Computed values

formula & space group & theory & result \\
\hline
magnesium orthogermanate (Mg$_2$GeO$_4$) & Imma, No. 74 & PBEsol & unit cell volume 577.8 Å³; number of formula units Z 8 \\
fluorite cadmium fluoride & Fm-3m, No. 225 & PBEsol, at 300 K with vibrations, on the crystal relaxed again in that & unit cell volume 159.6 Å³; number of formula units Z 4 \\
UYO$_4$ & I4$_1$/amd, No. 141 & r2SCAN & unit cell volume (24 atoms) 303.4 Å³ \\
lithium bismuthate (LiBiO$_3$) & R-3c, No. 167 & MACE-MPA-0+D3(BJ) (machine-learned potential) & unit cell volume (hexagonal axes, Z = 6) 365.1 Å³ \\
PuBi$_2$K$_3$S$_6$ & C2/m, No. 12 & r2SCAN+rVV10 & unit cell volume (Z = 2) 643.9 Å³; volume per atom 26.83 Å³ \\
LiBaGaP2 & I-4m2 & PBEsol & unit cell volume (Z = 2) 205.3 Å³ \\
ordered Ga$_{0.5}$In$_{0.5}$N & P3m1, No. 156 & r2SCAN & unit cell volume (4 atoms) 54.03 Å³ \\
Cs$_5$AtCl$_4$ & I4/m, No. 87 & r2SCAN+rVV10 & unit cell volume 905.4 Å³; number of formula units Z 2 \\
TeS2 & P212121 & r2SCAN+D4 & unit cell volume (Z = 4) 361.6 Å³ \\
MgAu6Zn & P4/mmm & r2SCAN & unit cell volume 135.8 Å³; number of atoms in the cell 8; volume per atom 16.97 Å³ \\
CrZnRb$_2$F$_6$ & P4/mmm, No. 123 & PBEsol & unit cell volume (Z = 1) 141.7 Å³ \\
GdScS3 & Pnma & BEEF-vdW & unit cell volume 440.4 Å³; number of atoms in the cell 20 \\
PdLi$_2$H$_2$ & I4/mmm, No. 139 & PBEsol & unit cell volume 95.47 Å³; number of atoms in the cell 10; volume per atom 9.547 Å³ \\
V3ClF5 & Cmmm & r2SCAN & unit cell volume (36 atoms) 490.0 Å³ \\
tellurium tetrafluoride (TeF$_4$) & P2$_1$2$_1$2$_1$, No. 19 & r2SCAN+rVV10 & unit cell volume (Z = 4) 283.0 Å³ \\
ScCsCl$_3$ & Pm-3m, No. 221 & PBE & unit cell volume 138.5 Å³; number of formula units Z 1; volume per atom 27.69 Å³ \\
ordered HgSe$_{0.75}$S$_{0.25}$ & Pm, No. 6 & r2SCAN+D3(BJ) & unit cell volume (8 atoms) 214.3 Å³ \\
LaY$_3$PSbBi$_2$ & Pm, No. 6 & r2SCAN+D3(BJ) & unit cell volume 237.2 Å³; number of formula units Z 1; volume per atom 29.64 Å³ \\
Ni$_{17}$La$_2$ & R-3m, No. 166 & r2SCAN & unit cell volume (hexagonal axes, 57 atoms) 727.3 Å³ \\
InBAs$_2$ & R3m, No. 160 & PBEsol & unit cell volume (hexagonal axes, 24 atoms) 489.5 Å³ \\
KCsTe & F-43m, No. 216 & LDA & unit cell volume (Z = 4) 578.6 Å³ \\
MoZr$_2$ & Fmmm, No. 69 & r2SCAN & unit cell volume (12 atoms) 244.0 Å³ \\
InZn$_4$Au$_3$Ba$_2$ & P-4m2, No. 115 & r2SCAN & unit cell volume (Z = 1) 232.0 Å³ \\
GeSi$_5$C$_2$ & Amm2, No. 38 & PET-OMAD-S (machine-learned potential) & unit cell volume 240.2 Å³; number of formula units Z 2 \\